Simulation summary

optB88-vdW predicts that rock-salt europium monosulfide (Fm-3m) has a magnetic moment of 7.0 μB per formula unit.
HSE06 hybrid DFT gives Mn2CrSn (F-43m) (remark: another spin order may be lower) a magnetic moment of 13.1 μB per formula unit.